Q: What does PBEsol give for SnGe4Si7 [P3m1, no. 156]?
A: The unit cell volume is 262.7 Å³ and the number of formula units Z is 1.

Task: estimate the r2SCAN result for Ti3W3Ge2Si [P-62m, no. 189].
Answer: volume of the conventional unit cell 138.6 Å³ and number of atoms in the cell 9

Task: estimate the HSEsol result for ZnAlAsS [R3m, no. 160].
Answer: unit cell volume (hexagonal axes) 251.3 Å³ and number of atoms in the cell 12

Q: What does r²SCAN+rVV10 give for Li2Bi4Se7 [P-3m1, no. 164]?
A: The unit cell volume is 352.3 Å³ and the number of formula units Z is 1.

Task: estimate the r²SCAN+rVV10 result for CrPS4 (chromium thiophosphate) [C2/m, no. 12].
Answer: cell volume V (24 atoms) 486.1 Å³

Q: What does PET-OMat-S (machine-learned potential) give for La2AlTe [P4/mmm, no. 123]?
A: The unit cell volume is 133.9 Å³, the number of atoms in the cell is 4 and the volume per atom is 33.46 Å³.

Q: What does vdW-DF2 give for CsYZnSe3 [Cmcm, no. 63]?
A: The cell volume V is 787.9 Å³ and the number of atoms in the cell is 24.

Task: estimate the vdW-DF-cx result for TlNbO3 (thallium niobate) [P4mm, no. 99].
Answer: cell volume V (Z = 1) 68.70 Å³

Q: What does PET-OMat-S (machine-learned potential) give for Hf2Ti3N5 [C2/m, no. 12]?
A: The unit-cell volume is 211.1 Å³ and the number of formula units Z is 2.

Q: What does r2SCAN give for Sc5Pd6Ag [Immm, no. 71]?
A: The volume of the conventional unit cell is 419.0 Å³ and the number of atoms in the cell is 24.

Q: What does MACE-MPA-0+D3(BJ) (machine-learned potential) give for LiNbO3-type ZnTiO3 [R3c]?
A: The unit cell volume (hexagonal axes, Z = 6) is 313.0 Å³.

Task: estimate the HISS+SOC result for Zn3Ga2 [P-3m1, no. 164].
Answer: unit cell volume 89.06 Å³, number of formula units Z 1 and volume per atom 17.81 Å³

Q: What does r2SCAN give for Ba2Ir2CuRhB4 [C222]?
A: The unit cell volume (Z = 2) is 345.6 Å³.

Task: estimate the LDA result for GeSiN2O [Cc].
Answer: volume of the conventional unit cell (20 atoms) 254.5 Å³ and volume per atom 12.72 Å³

Q: What does rev-vdW-DF2 give for Hf3Sn [Pm-3n, no. 223]?
A: The unit cell volume (Z = 2) is 171.0 Å³.

Task: estimate the PBE result for Al3Cu [Pm-3m, no. 221].
Answer: volume of the unit cell 60.41 Å³, number of formula units Z 1 and volume per atom 15.10 Å³

Q: What does r2SCAN give for Na3Sr2Ca2In3O10 [C2/m, no. 12]?
A: The volume of the unit cell is 541.2 Å³, the number of formula units Z is 2 and the volume per atom is 13.53 Å³.

Task: estimate the PBEsol result for HgZnSeTe [Cc, no. 9].
Answer: unit cell volume 448.4 Å³ and number of formula units Z 4

Q: What does r2SCAN give for MgBe2Se3 [Cmc21, no. 36]?
A: The conventional cell volume is 476.6 Å³ and the number of atoms in the cell is 24.

Task: estimate the PBE+D3(BJ) result for MoSTe [P63mc].
Answer: cell volume 121.6 Å³, number of atoms in the cell 6 and volume per atom 20.27 Å³

Task: estimate the r2SCAN result for NiIrGa [Cm, no. 8].
Answer: volume of the unit cell 154.6 Å³, number of atoms in the cell 12 and volume per atom 12.88 Å³

Q: What does r2SCAN give for Cu2Cd2O5 [R-3m]?
A: The unit cell volume (hexagonal axes) is 320.8 Å³ and the number of atoms in the cell is 27.

Task: estimate the PBEsol result for Ni2CoAl3 [P3m1, no. 156].
Answer: unit cell volume 74.58 Å³ and number of formula units Z 1

Q: What does MEAM (force field) give for Mn6FeNi7 [P4/mmm, no. 123]?
A: The volume of the unit cell (Z = 1) is 163.9 Å³.